First-principles data

crystal & theory & remark & result \\
\hline
monoclinic gallium oxide (100)/Ga$_{4}$GeO$_{8}$ (001) heterostructure & r²SCAN+rVV10 with HSE06 band edges & - & VBM of Ga$_{2}$O$_{3}$ relative to Ga$_{4}$GeO$_{8}$ -0.18 eV; CBM of Ga$_{2}$O$_{3}$ relative to Ga$_{4}$GeO$_{8}$ -0.26 eV \\
Pnma LaYO3(100) on I4mm Pb2ZrTiO6(100) [perovskite (110)] & r²SCAN+rVV10 with HSE06 band edges & - & VBM of LaYO$_{3}$ relative to Pb$_{2}$ZrTiO$_{6}$ -0.75 eV \\
magnesium germanium arsenide (110)/AlInP$_{2}$ (100) [zincblende (110)] heterostructure & r²SCAN+rVV10 & not checked against measurements & VBM of MgGeAs$_{2}$ relative to AlInP$_{2}$ 0.27 eV; CBM of MgGeAs$_{2}$ relative to AlInP$_{2}$ -0.32 eV \\
InGaO$_{3}$ (10-12)/cubic gallium nitride (110) heterostructure & r²SCAN+rVV10 with HSE06 band edges & - & VBM of InGaO$_{3}$ relative to GaN -1.39 eV; CBM of InGaO$_{3}$ relative to GaN -1.10 eV \\
gallium phosphide (110)/scandium(III) selenide (001) heterostructure & r²SCAN+rVV10 with HSE06 band edges & - & VBM of GaP relative to Sc$_{2}$Se$_{3}$ 0.195 eV; CBM of GaP relative to Sc$_{2}$Se$_{3}$ 1.16 eV \\
rubidium chloride (100)/gallium fluoride (10-14) heterostructure & r²SCAN+rVV10 with HSE06 band edges & - & VBM of RbCl relative to GaF$_{3}$ 2.73 eV; CBM of RbCl relative to GaF$_{3}$ 1.26 eV \\
CdZnTe$_{2}$ (112) [zincblende (110)]/InGaSb$_{2}$ (100) [zincblende (110)] heterostructure, lattice match 4 & r²SCAN+rVV10 with HSE06 band edges & not checked against measurements & VBM of CdZnTe$_{2}$ relative to InGaSb$_{2}$ -0.76 eV; CBM of CdZnTe$_{2}$ relative to InGaSb$_{2}$ 0.66 eV \\
sodium iodide (110)/selenium (10-10) heterostructure & r²SCAN+rVV10 with HSE06 band edges & - & VBM of NaI relative to Se -0.676 eV; CBM of NaI relative to Se 2.22 eV \\